Calculated properties

Compound, Space group, System, Functional, Remark, Result
aluminium orthovanadate, "P-1, triclinic", "oxygen monovacancy (v_O), site multiplicity 2, Wyckoff letter i, coordinates 0.16, 0.37, 0.67", r2SCAN with HSE06 band edges, further charges may be stable, unpaired electrons (charge +2) 0.00; unpaired electrons (charge +1) 1; unpaired electrons (charge 0) 0.00
orthorhombic germanium(II) sulfide, -, nitrogen replacing sulfur (NS), r2SCAN+rVV10 with HSE06 band edges, -, unpaired electrons (charge 0) 1; unpaired electrons (charge -1) 0.00
Ba2Sr3As4, "P2_1/c, monoclinic", "carbon replacing arsenic (CAs), Wyckoff position 4e at (0.0, 0.11, 0.61)", r2SCAN+rVV10 with HSE06 band edges, -, unpaired electrons (charge +1) 2; unpaired electrons (charge 0) 1; unpaired electrons (charge -1) 0.00
BaPd(SO4)2, "C2/m, monoclinic", "nitrogen replacing oxygen (NO), crystallographic position 8j, x/a = 0.0, y/b = 0.26, z/c = 0.31", r2SCAN with HSE06 band edges, -, unpaired electrons (charge 0) 1; unpaired electrons (charge -1) 0.00
α-NaFeO2-type SrHfN2, "R-3m, rhombohedral", nitrogen monovacancy (VN), r2SCAN with HSE06 band edges, further charges may be stable, unpaired electrons (charge +3) 0.00; unpaired electrons (charge +2) 1
Na5Pr4Si4O16F, "I-4, tetragonal", "sodium monovacancy (VNa), Wyckoff position 2a (0, 0, 0)", r2SCAN with HSE06 band edges, further charges may be stable, unpaired electrons (charge 0) 1; unpaired electrons (charge -1) 0.00
Ba3P6O6N8, "P-3, trigonal", "sulfur replacing nitrogen (SN), 6g (0.02, 0.33, 0.4)", r2SCAN with HSE06 band edges, -, unpaired electrons (charge +1) 0.00; unpaired electrons (charge -1) 0.00; unpaired electrons (charge -2) 1; unpaired electrons (charge -3) 0.00
sulvanite Cu3NbTe4, P-43m, interstitial Cu, r2SCAN+rVV10 with HSE06 band edges, -, unpaired electrons (charge +1) 0.00; unpaired electrons (charge 0) 1
2H-moly disulfide, "P6_3/mmc, hexagonal", bismuth replacing sulfur (BiS), r2SCAN+rVV10 with HSE06 band edges, -, unpaired electrons (charge 0) 1; unpaired electrons (charge -1) 0.00
MgB2C2, "Cmce, orthorhombic", interstitial magnesium (Mg_i), r2SCAN with HSE06 band edges, further charges may be stable, unpaired electrons (charge +2) 0.00; unpaired electrons (charge +1) 1
C19H20O, "Cmc2_1, orthorhombic", fluorine replacing oxygen (FO), r2SCAN+rVV10 with HSE06 band edges, -, unpaired electrons (charge +1) 0.00; unpaired electrons (charge 0) 1
sphalerite zinc telluride, -, indium replacing zinc (InZn), r2SCAN+rVV10 with HSE06 band edges, -, unpaired electrons (charge +1) 0.00; unpaired electrons (charge 0) 1; unpaired electrons (charge -1) 0.00
AlTaO4, Pbcn, interstitial O, r2SCAN with HSE06 band edges, -, unpaired electrons (charge +2) 0.00; unpaired electrons (charge +1) 1; unpaired electrons (charge 0) 0.00; unpaired electrons (charge -2) 0.00
SrCuSF, P4/nmm, interstitial H, r2SCAN with HSE06 band edges, -, unpaired electrons (charge +1) 0.00; unpaired electrons (charge 0) 1; unpaired electrons (charge -1) 0.00
BiScS3, "P2_1/m, monoclinic", bismuth-on-scandium antisite (BiSc), r2SCAN+rVV10 with HSE06 band edges, further charges may be stable, unpaired electrons (charge +1) 1; unpaired electrons (charge 0) 0.00
YGG garnet, -, gallium-on-yttrium antisite (GaY), r2SCAN with HSE06 band edges, further charges may be stable, unpaired electrons (charge +1) 1; unpaired electrons (charge 0) 0.00; unpaired electrons (charge -2) 0.00
2H-tungsten(IV) selenide, "P6_3/mmc, hexagonal", phosphorus at an interstitial site (P_i), r2SCAN+rVV10 with HSE06 band edges, -, unpaired electrons (charge +1) 0.00; unpaired electrons (charge 0) 1; unpaired electrons (charge -1) 0.00
K2Zr(BO3)2, "R-3m, rhombohedral", aluminum replacing zirconium (AlZr), r2SCAN with HSE06 band edges, further charges may be stable, unpaired electrons (charge 0) 1; unpaired electrons (charge -1) 0.00
Mg3Si6P8, "P4_332, cubic", silicon monovacancy (VSi), r2SCAN with HSE06 band edges, further charges may be stable, unpaired electrons (charge +2) 0.00; unpaired electrons (charge +1) 1; unpaired electrons (charge 0) 0.00; unpaired electrons (charge -2) 0.00
alpha-SnSe, Pnma, In on Sn's site, r2SCAN+rVV10 with HSE06 band edges, further charges may be stable, unpaired electrons (charge 0) 1; unpaired electrons (charge -1) 0.00
barium diselenide, "C2/c, monoclinic", fluorine replacing selenium (FSe), r2SCAN+rVV10 with HSE06 band edges, -, unpaired electrons (charge +1) 0.00; unpaired electrons (charge 0) 1; unpaired electrons (charge -1) 0.00
TlLaGeSe4, "Pbca, orthorhombic", thallium monovacancy (VTl), r2SCAN+rVV10 with HSE06 band edges, further charges may be stable, unpaired electrons (charge 0) 1; unpaired electrons (charge -1) 0.00
Ca9CdO10, "C2/m, monoclinic", "fluorine replacing oxygen (FO), crystallographic position 8j, x/a = 0.25, y/b = 0.1, z/c = 0.25", r2SCAN with HSE06 band edges, -, unpaired electrons (charge +1) 0.00; unpaired electrons (charge 0) 1; unpaired electrons (charge -1) 0.00
Ba2Cu2Cd2S5, "C2/m, monoclinic", hydrogen at an interstitial site (H_i), r2SCAN with HSE06 band edges, -, unpaired electrons (charge +1) 0.00; unpaired electrons (charge 0) 1; unpaired electrons (charge -1) 0.00
Al4Sb3As, "P-43m, cubic", arsenic-on-aluminum antisite (AsAl), r2SCAN+rVV10 with HSE06 band edges, -, unpaired electrons (charge +2) 0.00; unpaired electrons (charge +1) 1; unpaired electrons (charge 0) 0.00
La4Zr3O12, "P1, triclinic", "nickel replacing zirconium (NiZr), Wyckoff position 1a (0.84, 0.7, 0.46)", r2SCAN with HSE06 band edges, -, unpaired electrons (charge -3) 1; unpaired electrons (charge -4) 0.00
Ca2Al2Sn2O9, "Pbcn, orthorhombic", "fluorine replacing oxygen (FO), 4c (0, 0.47, 0.25)", r2SCAN with HSE06 band edges, further charges may be stable, unpaired electrons (charge +1) 0.00; unpaired electrons (charge 0) 1
NdBi2O4Br, "P4/mmm, tetragonal", nitrogen replacing oxygen (NO), r2SCAN with HSE06 band edges, -, unpaired electrons (charge +2) 1; unpaired electrons (charge +1) 0.00; unpaired electrons (charge 0) 1; unpaired electrons (charge -1) 0.00
Cu4SiP8, "I4_1/a, tetragonal", "carbon replacing phosphorus (CP), 16f (0.15, 0.48, 0.1)", r2SCAN with HSE06 band edges, -, unpaired electrons (charge 0) 1; unpaired electrons (charge -1) 0.00
Y3ScO6, R-3, interstitial Sc, r2SCAN with HSE06 band edges, -, unpaired electrons (charge +3) 0.00; unpaired electrons (charge +2) 1; unpaired electrons (charge 0) 1; unpaired electrons (charge -1) 2
C18H15CrNO3, "P-1, triclinic", nitrogen monovacancy (VN), r2SCAN+rVV10 with HSE06 band edges, -, unpaired electrons (charge 0) 1; unpaired electrons (charge -1) 0.00
zinc-blende beryllium telluride, -, gallium replacing beryllium (GaBe), r2SCAN with HSE06 band edges, -, unpaired electrons (charge +1) 0.00; unpaired electrons (charge 0) 1; unpaired electrons (charge -1) 0.00